Calculated properties

r²SCAN run on In6MgCa in P4/mmm finished: states at the Fermi level = 0.45 per eV per atom
r²SCAN run on Co5YP3 in Cmcm finished: states at the Fermi level = 0.38 per eV per atom
r²SCAN run on InCuIrHf in F-43m finished: states at the Fermi level = 0.54 per eV per atom
r2SCAN+rVV10 run on Cs8At3Cl4 in C2/m finished: states at the Fermi level = 0.054 per eV per atom
r²SCAN run on Sn2AlHf6 in P-62m finished: states at the Fermi level = 0.49 per eV per atom
r²SCAN run on InAuPt2 in Pmmm finished: states at the Fermi level = 0.24 per eV per atom
r²SCAN run on Al7Co6Y7 in P4/mbm finished: states at the Fermi level = 0.48 per eV per atom
r²SCAN run on Co2Fe5 in I4/mmm finished: states at the Fermi level = 0.42 per eV per atom